Compound, Space group, Method, Result
honeycomb Na2IrO3, -, vdW-DF-cx, unit cell volume 273.8 Å³; number of atoms in the cell 24; volume per atom 11.41 Å³
orthorhombic RbCeMnO4, "Imma, orthorhombic", r2SCAN+U, unit cell volume 448.0 Å³; number of formula units Z 4
tetragonal TiSiO4, "I-4m2, tetragonal", PET-MAD-S 1.6 (machine-learned potential), unit cell volume (Z = 2) 119.7 Å³
monoclinic Ag2CdGeTe3S, "Cm, monoclinic", HSE06, unit cell volume 477.1 Å³; number of formula units Z 2
orthorhombic W3NbC4, "Amm2, orthorhombic", LDA, unit cell volume (Z = 2) 166.8 Å³
HfSnSe4, R-3m, PBEsol, "unit cell volume (hexagonal axes, Z = 3) 430.5 Å³; volume per atom 23.92 Å³"
Be2GaTi3, P-3m1, MACE-MPA-0 (machine-learned potential), unit cell volume (Z = 1) 81.76 Å³
orthorhombic SnBr2, "Pmn21, orthorhombic", r2SCAN+rVV10, unit cell volume (18 atoms) 608.4 Å³
PbTiO4, P2/c, r²SCAN, unit cell volume (Z = 2) 142.2 Å³; volume per atom 11.85 Å³
zinc blende CdSe, -, PBEsol, unit cell volume (8 atoms) 225.8 Å³
rhombohedral BaSr7CoFe7O24, "R3m, rhombohedral", r2SCAN+U, unit cell volume (hexagonal axes) 1381 Å³; number of formula units Z 3
LaHgAl, C2/m, r²SCAN, unit cell volume 303.2 Å³; number of formula units Z 4